## Tl2ZnTe4 (I-42d)
r2SCAN+rVV10 results
mass per unit volume: 6.87 g/cm3
energy relative to competing phases: 52 meV per atom
atomisation energy per atom: 2.60 eV per atom
electronic density of states at the Fermi level N(EF): 0.08 per eV per atom

## ScMn3FeIr5 (I4_1md)
r²SCAN results
max. atomic moment: 3.55 Bohr magnetons
μ_0M_s: 0.03 T
abs(P(EF)): 1 %
ferromagnetic stabilization energy relative to the lowest competing magnetic order: -304 meV per magnetic atom

## CsHg2Cl5 (I4/mcm)
DD-r2SCANH with spin-orbit coupling results
DD-r²SCANH Eg(min. direct) − Eg(fundamental): 0.00 eV

## MgMn2B2 (P4/mbm)
r²SCAN results
max. atomic moment: 3.03 Bohr magnetons
μ_0M_s: 1.31 T
abs(P(EF)): 1 %
ferromagnetic stabilization energy relative to the lowest competing magnetic order: 49 meV per magnetic atom